First-principles data

According to r2SCAN+rVV10, the VTe2–1L-PtSe2 interface has a Wad (unrelaxed) of 0.298 J/m^2, an out-of-plane spacing between the 2D layer and the electrode of 3.41 angstrom, a work function Φ of the contact of 4.83 eV and a sheet-induced vacuum level shift of 0.130 eV.
At the r2SCAN with HSE06 band edges level, an oxygen self-interstitial in orthorhombic Ba3SrO4 (barium strontium oxide) in Cmmm, no. 65 (in the growth environment that most promotes this defect) (remark: further charges may be stable) shows a formation energy (charge 0, Fermi level at VBM) of 0.83 eV, a formation energy (charge -1, Fermi level at VBM) of 3.37 eV and a formation energy (charge -2, Fermi level at VBM) of 4.97 eV.